When HfAgZn4 [No. 123] is calculated with N12, the lowest Γ-point phonon frequency excluding acoustic modes (imaginary reported as negative) is 74.99 cm^-1.
When SmCuO2 [R-3m] is calculated with r2SCAN shifted to the HSE06 gap, the no(589 nm) is 2.20 and the c-axis refractive index at 589 nm is 2.03.
When Rb2LiErCl6 [No. 225] is calculated with r2SCAN+rVV10 (remark: 4f levels left out), the formation energy relative to the convex hull is 0.0 meV/atom and the density is 3.49 g/cm^3.
We ran HSE06 on pyroxene NaMnGe2O6 and found that its calculated band gap is 2.78 eV.
We ran r2SCAN on a N atom occupying a C lattice site (N_C) in Ta4GaAlC2 [No. 187] (sublattice concentration 1/8) and found that its cell parameter a is 3.086 Å, its c-axis length is 13.76 Å, its average distance from the dopant site to its 6 nearest neighbors is 2.175 Å and its ΔV_atom/V_atom is -0.308 %.
When ruthenium sesquisilicide [No. 60] is calculated with r2SCAN, the mean atoms-in-molecules (AIM) charge on Ru is -0.96 e and the mean atoms-in-molecules (AIM) charge on Si is 0.64 e.
We ran r2SCAN on La8In2Al [No. 12] and found that its 5d-projected local density of states at the Fermi level per eV per lanthanum atom is 1.00, its 4f-projected local density of states at the Fermi level per eV per lanthanum atom is 0.098, its 5s-projected local density of states at the Fermi level per eV per indium atom is 0.023, its 5p-projected local density of states at the Fermi level per eV per indium atom is 0.24 and its 3p-projected local density of states at the Fermi level per eV per aluminum atom is 0.29.
We ran HSE06 on the TiGe2O6 (100) surface [No. 15] (top layer O, then Ti, from the bulk band edges) and found that its surface ionisation energy is 9.33 eV.
When Ta3W3Mo2 [No. 71] is calculated with r2SCAN, the real part of the dielectric function at 633 nm is -2.6 and the imaginary relative permittivity (2nk) at 633 nm is 25.
We ran r2SCAN+rVV10 on Hg3SeS2 [No. 9] and found that its total DOS at the Fermi energy calculated with SOC is 0.006 per eV per atom.
When MnIn2O5 [No. 62] is calculated with r2SCAN+U, the mean atomic volume is 11.4 Å^3/atom.
When a neutral Y-site vacancy (V_Y) (site 3 of 3) in Y5CS5 [No. 2] (supercell of 33 atoms) is calculated with r2SCAN, the electronic DOS in a window of about ±0.4 eV centered on the Fermi energy is 0.024 states/eV per atom.
When ScHfRh [No. 129] is calculated with r2SCAN, the dNN(Sc–Rh) is 2.80 Å and the dNN(Hf–Rh) is 2.81 Å.
We ran r2SCAN on 2H-copper(I) aluminate and found that its E(VB) − E(VB−1) is 0.00 eV.
We ran GAM on CuSnBi [No. 216] (under 4.5 GPa) and found that its lowest Γ-point phonon frequency excluding acoustic modes (imaginary reported as negative) is 95.89 cm^-1.
When ZnMn2O4 [I41/amd] is calculated with r2SCAN+U (remark: the highest polar mode's), the zone-center transverse-optic mode frequency ωTO is 615 cm^-1.
When Fr2PtPo2 [Immm] is calculated with r2SCAN+rVV10, the electron DOS effective mass is 1.4 m_0, the conduction band effective density of states Nc at 300 K is 4.1e+19 cm^-3, the splitting between the lowest and second-lowest conduction bands is 1.85 eV, the hole effective mass mp* is 0.77 m_0, the mh* (DOS) is 0.84 m_0 and the valence-band effective DOS at 300 K is 1.9e+19 cm^-3.
When cadmium orthogermanate [No. 121] is calculated with HSE06, the lowest Γ-point phonon frequency excluding acoustic modes (imaginary reported as negative) is 92.16 cm^-1.
When the complex formed by a Mg atom occupying an In lattice site and a Ge atom occupying an In lattice site (Mg_In–Ge_In) in bixbyite indium sesquioxide [No. 206] is calculated with PBE0, the transition level ε(+1/0) measured from the VBM is 0.92 eV.
When γ-lithium iron(III) oxide (temperature: 300) is calculated with Boltzmann equation in r2SCAN+U, the mean relative phonon linewidth at 300 K (r2SCAN+U) is 8.1 %.
We ran r2SCAN+D3(BJ) on a neutral Ca vacancy in Ca2NI [P63/mmc] (32-atom cell) and found that its net spin magnetization integrated over the cell is 2 μB and its largest atomic spin magnetic moment is 0.586 μB.
When a Br atom occupying an O lattice site (Br_O) (site 1 of 4) in strontium dialuminate [No. 15] (sublattice concentration 1/28) is calculated with r2SCAN+D3(BJ), the ΔE_sub is 6.91 eV.
We ran HSE06+BSE on Ag2SnGeBr6 [No. 146] (under uniaxial strain of -4.5% in the [0001] direction) and found that its binding energy E_bind of the lowest momentum-direct exciton is 0.609 eV and its 589 nm refractive index with excitonic contributions included is 2.471.
We ran r2SCAN on Sc2Pd2GaAl3 [No. 8] and found that its second-order elastic constant C46 is 1.7 GPa.